With PBE0, we obtain for a N-on-O substitution neighboring a P-on-Si substitution in hafnon (HfSiO₄) an ε(+2/+1) − E_v of 1.35 eV, an ε(+1/0) − E_v of 2.08 eV and an ε(0/−2) − E_v of 6.59 eV.
With r²SCAN+rVV10 with HSE06 band edges, we obtain for a Br monovacancy in tetragonal RbSn₂Br₅ (#140) (crystallographic site 16l, atomic coordinates 0.16, 0.66, 0.36) an ε(+1/0) − E_v of 2.40 eV and an E_c − ε(+1/0) of 0.63 eV.
Calculations on a C-on-N substitution neighboring a S-on-N substitution in wurtzite AlN with HSE06 yield an ε(+2/+1) − E_v of 0.40 eV, an E_c − ε(+2/+1) of 5.20 eV, an ε(+1/0) − E_v of 1.35 eV and an E_c − ε(+1/0) of 4.25 eV.
With r²SCAN, we obtain for a Mg-on-Si substitution neighboring K at an interstitial site in alpha-quartz SiO₂ (remark: the host may rearrange around Mg_Si–K_i(-3); Mg_Si–K_i(-3) may not be converged; at or just beyond a band edge in HSE06) an ε(−1/−3) − E_v of 7.03 eV.
Calculations on Ag vacancy in AgHg2GaS4 (I-42m) with HSE06 (remark: further charges may be stable) yield an ε(+1/−1) − E_v of 0.33 eV and an E_c − ε(+1/−1) of 0.86 eV.
With r²SCAN with HSE06 band edges, we obtain for a native Pd interstitial in tetragonal PdS (remark: further charges may be stable) an ε(+3/+1) − E_v of 0.22 eV and an E_c − ε(+3/+1) of 0.63 eV.
Calculations on an Al monovacancy in orthorhombic ordered Ga₀.₂Al₀.₈P (#44) (Wyckoff position 4d (0, 0.4, 0)) with HSE06 (remark: further charges may be stable) yield an ε(+3/+1) − E_v of 0.81 eV and an E_c − ε(+3/+1) of 1.46 eV.
With r²SCAN, we obtain for a F-on-O substitution neighboring an O monovacancy in alpha-Al₂O₃ (#167) (remark: F_O–v_O(-2) has rearranged away from the named sites) an ε(−1/−2) − E_v of 7.12 eV.
Calculations on a Cl-on-O substitution in tetragonal Cu₂MgO₄ (#88) with HSE06 yield an ε(+1/0) − E_v of 1.65 eV and an E_c − ε(+1/0) of 0.47 eV.
Calculations on a Cr-on-Te substitution in monoclinic TeO₂ (#15) with r²SCAN+rVV10 with HSE06 band edges yield an ε(+1/0) − E_v of 0.65 eV, an E_c − ε(+1/0) of 3.12 eV, an ε(0/−1) − E_v of 1.54 eV, an E_c − ε(0/−1) of 2.23 eV, an ε(−1/−3) − E_v of 3.46 eV and an E_c − ε(−1/−3) of 0.31 eV.
Calculations on N on Se's site in Ag2Al2Se3S (C2) (site 4c at 0.25 0.73 0.72) with r²SCAN with HSE06 band edges (remark: further charges may be stable) yield an ε(0/−1) − E_v of 0.55 eV and an E_c − ε(0/−1) of 1.95 eV.
Calculations on interstitial H next to interstitial H in Si2N2O (Cmc21) with PBE0 (remark: the host may rearrange around H_i–H_i(-2)) yield an ε(0/−2) − E_v of 5.92 eV.
Calculations on a Cl-on-S substitution in tetragonal BaS₃ (#113) (4e (0.18, 0.68, 0.48)) with HSE06 yield an ε(+1/0) − E_v of 0.47 eV, an E_c − ε(+1/0) of 2.00 eV, an ε(0/−1) − E_v of 1.08 eV and an E_c − ε(0/−1) of 1.39 eV.
With HSE06, we obtain for interstitial H in C10Cl8 (P21/c) an ε(+1/0) − E_v of 0.19 eV, an E_c − ε(+1/0) of 2.73 eV, an ε(0/−1) − E_v of 1.67 eV and an E_c − ε(0/−1) of 1.25 eV.
Calculations on a vacancy of Se next to a vacancy of W in 2H-WSe2 (P63/mmc) with HSE06 (remark: v_Se–v_W(-3) may not be converged; the host may rearrange around v_Se–v_W(-2)) yield an ε(−2/−3) − E_v of 1.43 eV and an E_c − ε(−2/−3) of 0.02 eV.
With HSE06, we obtain for an As monovacancy in monoclinic Ca₆Bi₂AsP (#14) an ε(+2/+1) − E_v of 0.63 eV, an E_c − ε(+2/+1) of 0.73 eV, an ε(+1/0) − E_v of 1.37 eV and an E_c − ε(+1/0) of 0.00 eV.